r2SCAN+rVV10 run on BiSe4Te in P2/m, No. 10 finished: E_exf per unit area = 22.5 meV/Å^2, exfoliation energy excluding the vdW contribution = 7.54 meV/Å^2
r2SCAN meta-GGA run on magnesium rhodium telluride MgRh2Te4 in C2/m, No. 12 finished: E_exf per unit area = 9.8 meV/Å^2
r2SCAN+rVV10 run on AlF3H2O2Pb in P-1, No. 2 finished: E_exf per unit area = 56.5 meV/Å^2, layer exfoliation energy (ΔE_exf) = 127 meV atom⁻¹, exfoliation energy of the unrelaxed monolayer = 69.7 meV/Å^2
r2SCAN+rVV10 run on PaSeBr in Pmmn finished: E_exf per unit area = 16.6 meV/Å^2, layer exfoliation energy (ΔE_exf) = 60 meV atom⁻¹, density of states D(E_F) of the free-standing layer = 0.44 per eV per atom, Φ_monolayer = 4.57 eV, layer height h from lowest to highest nucleus = 6.55 angstrom
r2SCAN+rVV10 run on gold aluminum sulfide AuAlS2 in C2/c, No. 15 finished: E_exf per unit area = 12.8 meV/Å^2, layer exfoliation energy (ΔE_exf) = 63 meV atom⁻¹, monolayer ionization energy = 6.49 eV, monolayer electron affinity χ = 3.17 eV
r2SCAN+rVV10 run on strontium calcium nitride SrCaN in C2/m, No. 12 finished: E_exf per unit area = 67.2 meV/Å^2, layer exfoliation energy (ΔE_exf) = 266 meV atom⁻¹, density of states D(E_F) of the free-standing layer = 0.42 per eV per atom, Φ_monolayer = 3.60 eV, layer height h from lowest to highest nucleus = 2.87 angstrom
r2SCAN+rVV10 run on zirconium gallium telluride Zr2GaTe in Cmcm, No. 63 finished: E_exf per unit area = 31.6 meV/Å^2, layer exfoliation energy (ΔE_exf) = 58 meV atom⁻¹, density of states D(E_F) of the free-standing layer = 0.31 per eV per atom, Φ_monolayer = 3.94 eV, layer height h from lowest to highest nucleus = 9.36 angstrom
r2SCAN+U+rVV10 run on lithium chromium bromide LiCrBr4 in P2/m, No. 10 finished: E_exf per unit area = 14.1 meV/Å^2, layer exfoliation energy (ΔE_exf) = 57 meV atom⁻¹, monolayer ionization energy = 6.85 eV, monolayer electron affinity χ = 5.43 eV